Simulation summary

Formula & Space group & Method & Remark & Result \\
\hline
Er$_2$TeS$_2$ & Immm & r2SCAN+rVV10 & 4f moments left out & magnetic moment 0.00 μB per formula unit \\
D022 NbPd$_3$ & I4/mmm & r²SCAN & - & magnetic moment per formula unit 0.00 μB \\
CaNd$_2$Te$_4$ & I$\bar{4}$2d & r2SCAN+rVV10 & 4f moments left out & magnetic moment 0.00 μB per formula unit \\
TiIrBr6 & C2 & PBE+D3(BJ) & another spin order may be lower & total magnetic moment per formula unit 1.00 Bohr magnetons \\
FeAu$_7$ & I4/mmm & r²SCAN & - & total magnetic moment per formula unit 0.00 μB \\
CsTaS$_3$ & Pna2$_1$ & r²SCAN & - & magnetic moment 0.00 μB per formula unit \\
BaPb3S4 & Pm-3m & r2SCAN+rVV10 & - & magnetic moment per formula unit 0.00 μB \\
BaFe$_2$P$_4$O$_{14}$ & C2/c & DD-r2SCANH & not the ground state & magnetic moment 10.00 μB per formula unit \\